Computed values

r²SCAN gives Mn4Co11Ge5 (R-3m, rhombohedral) a total magnetic moment per formula unit of 25.99 μB.
r²SCAN+rVV10 gives W(NH3)O3 (Pc) a total magnetic moment of 0.00 μB/formula unit.
r²SCAN+rVV10 predicts that Ca2(O2)F2 (C2/m) has a net moment m per formula unit of 0.00 μB.
r²SCAN gives Sc6NiAl2 (P-62m, hexagonal) a magnetic moment per formula unit of 3.13 μB.
r²SCAN gives Mn2GaO4 (Cm, monoclinic) a net moment m per formula unit of 0.00 μB.
r²SCAN predicts that NaLiBe3O4 (P-1, triclinic) has a total spin moment per formula unit of 0.00 μB.
r²SCAN gives Sn(PO4)F (C2/c, monoclinic) a net moment of 0.00 μB/formula unit.
PBE gives SrCdBi2 (I4/mmm, tetragonal) a magnetic moment of 0.00 μB/formula unit.
PBE0 gives hexagonal Mn5Si3 (P63/mcm) a magnetic moment per formula unit of 15.88 μB.
r²SCAN predicts that LaPt2B2 (Fddd, orthorhombic) has a total magnetic moment per formula unit of 0.00 μB.
r²SCAN gives Nb2Fe3Al (P63/mmc) (remark: other calculations of this phase find no net moment) a total magnetic moment of 5.11 μB per formula unit.
r²SCAN+rVV10 gives Pt2RhTe4 (P-3m1, trigonal) a net moment of 0.00 μB/formula unit.
HSE06 predicts that Ag2GaAlTe4 (I-4, tetragonal) has a total magnetic moment of 0.00 μB per formula unit.
LDA gives Cs2MnF5 (P4/mmm) (remark: not the ground state) a net moment per formula unit of 4.0 μB.
r²SCAN predicts that Rh2SbTe2 (P63/mmc, hexagonal) has a magnetic moment of 0.00 μB per formula unit.
r²SCAN predicts that LaAu5 (P6/mmm, hexagonal) has a total spin moment of 0.00 μB/formula unit.
PW91 gives CrCoSeTe (P3m1) (remark: another spin order may be lower) a net moment of 4.9 μB/formula unit.
HSE06 predicts that CoNbVO6 (P1) (remark: another spin order may be lower) has a net magnetic moment of 3.00 μB/formula unit.
r²SCAN+rVV10 gives HfNiAs2 (P63/mmc, hexagonal) a net magnetic moment of 0.00 μB per formula unit.
r²SCAN gives Sr2BiPuO6 (C2/m) a net moment of 0.00 μB/formula unit.
PBE gives GdPt (Fm-3m, cubic) a magnetic moment per formula unit of 0.00 μB.
PBE predicts that KBaBN2 (Cmcm, orthorhombic) has a total magnetic moment of 0.00 μB per formula unit.
r²SCAN+rVV10 gives Cs3BSb2 (P21/c) a net moment of 0.00 μB/formula unit.
r²SCAN gives TiIrBe2 (Fm-3m) a magnetic moment of 0.00 μB per formula unit.